formula & space group & method & convex hull distance ΔE$_{hull}$ [meV per atom] & E$_{coh}$ per atom [eV atom⁻¹] & volumetric mass density [g cm⁻³] & E$_{form}$ (SOC) [eV atom⁻¹] \\
\hline
rhombohedral GaIn$_4$Tl$_3$I$_8$ & R-3m & r2SCAN+rVV10 & 65 & 2.54 & 5.52 & -0.482 \\
monoclinic AuSbO$_4$ & Cc & r2SCAN & 78 & 3.70 & 8.73 & -0.817 \\